Computed values

With GGA-PBEsol, we obtain for BaRuN3 [Pmc21] a N(E) within ~0.2 eV of EF of 0.260 states/eV per atom.
Calculations on orthorhombic Li2BaPt [Pmmn] with r²SCAN yield an rms group velocity of electrons at the Fermi energy of 4.14 10⁵ m/s, a ħω_p,a of 2.04 eV, a b-axis plasma energy ħω_p of 2.32 eV and a c-axis plasma energy ħω_p of 2.41 eV.
With r²SCAN+rVV10, we obtain for Ba2CeAcSe4 [P2/m] an electric field gradient Vzz at Ac of 5.69 ×10²¹ V/m² and an EFG asymmetry parameter η at the Ac site of 0.46.
Calculations on monoclinic Be2Zn3Se3Te2 [Cm] with HSE yield a density ρ of 5.181 g/cc, an average nearest-neighbor distance of 2.348 Å, an a-axis lattice constant of 13.26 Å, a length of lattice vector b of 4.003 Å, a unit cell dimension c of 9.771 Å and a lattice angle β of the conventional cell of 119.2 deg.
Calculations on trigonal CsTlHfF6 [P312] with HSE yield a computed Eg^dir of 6.42 eV, a computed band gap including spin-orbit coupling of 6.03 eV and a computed smallest direct gap including spin–orbit coupling (SOC) of 6.18 eV.
Calculations on orthorhombic Ti2TaAl3 [Pmmm] with MACE-MPA-0 (machine-learned potential) yield a softest optical mode frequency at q = 0 (negative if unstable) of 67.02 cm⁻¹.
Calculations on triclinic Hg4C4PN7 [P1] with r²SCAN+rVV10 yield a density ρ of 6.181 g/cc, an average nearest-neighbor distance of 1.468 Å, an a-axis lattice constant of 5.361 Å, a length of lattice vector b of 7.083 Å, a unit cell dimension c of 7.186 Å and an average N nearest-neighbor distance of 1.225 Å.
Calculations on trigonal Hf2MoSiC4 [P3m1] (P3m1 order with 30% unlike pairs) with GGA-PBEsol yield a formation enthalpy of 0.06 eV per atom.